Simulation summary

With GGA-PBEsol, we obtain for H8Mn3P2O12 (P21/c) (remark: not the ground state) a volume of the unit cell (50 atoms) of 458.4 Å³. Calculations on FeCu2Zn (P4/mmm) with GGA-PBEsol (remark: doubtful) yield a volume of the unit cell of 47.08 Å³ and a number of formula units Z of 1. With rMS-RPBEl, we obtain for Al3BN2Sb2 (P3m1) a volume of the unit cell (8 atoms) of 130.4 Å³. With r2SCAN+rVV10, we obtain for PdGe2 (Pnnm) a volume of the unit cell of 104.2 Å³ and a number of atoms in the cell of 6. With r²SCAN, we obtain for platinum(II,IV) oxide (Pm-3n) a volume of the unit cell (14 atoms) of 175.0 Å³. With r2SCAN+U, we obtain for MnSeO3·H2O (Ama2) a volume of the unit cell of 386.6 Å³ and a number of atoms in the cell of 32. With GGA-PBEsol, we obtain for ordered Zr0.25Ti0.75Sb0.5P0.5 (P3m1) a volume of the unit cell of 145.9 Å³ and a number of atoms in the cell of 8. Calculations on Ba3LaAg4 (R-3m) with GGA-PBEsol yield a volume of the unit cell (hexagonal axes) of 725.3 Å³ and a number of formula units Z of 3.